ZrWSn₂Se₃S₅ in P1 / PET-MAD-S 1.6 (machine-learned potential) / conventional cell volume: 296.5 Å³ / number of formula units Z: 1 / volume per atom: 24.70 Å³
ZnGa2Se4 in P-42m / r²SCAN / conventional cell volume (7 atoms): 168.0 Å³
CaLaN₃ in Cm / r²SCAN / conventional cell volume: 153.4 Å³ / number of atoms in the cell: 10
Mo₃WO₁₂ in P1 / GGA-PBEsol / conventional cell volume: 216.2 Å³ / number of formula units Z: 1 / volume per atom: 13.52 Å³
Zn₂SiSe₄ in I4̄ / r²SCAN / conventional cell volume (14 atoms): 325.8 Å³
CsAgCl₂ in Amm2 / r²SCAN+rVV10 / conventional cell volume (16 atoms): 460.2 Å³
fluorite-type chromium dihydride / GGA-PBEsol (remark: not the ground state) / conventional cell volume: 66.15 Å³ / number of formula units Z: 4
AgZn₂TlS₄ in I4̄2m / GGA-PBEsol / conventional cell volume (16 atoms): 349.9 Å³
Au₅Ge in C2/m / PET-OMat-S (machine-learned potential) / conventional cell volume (12 atoms): 217.8 Å³
Ca₂Ti₂O₅ in P4/mmm / GGA-PBEsol / conventional cell volume: 107.1 Å³ / number of atoms in the cell: 9
CrSn₂ in P6₂22 / GGA-PBEsol / conventional cell volume (Z = 3): 176.2 Å³
HgGeBi₂ in I4̄2d / r²SCAN / conventional cell volume (Z = 4): 561.5 Å³ / volume per atom: 35.09 Å³